Calculated properties

KFeAuI₅ [No. 15] | r2SCAN+U+rVV10 | convex hull distance ΔE_hull: 88 meV per atom | ρ: 4.81 g/cm3 | E_form (SOC): -0.510 eV/atom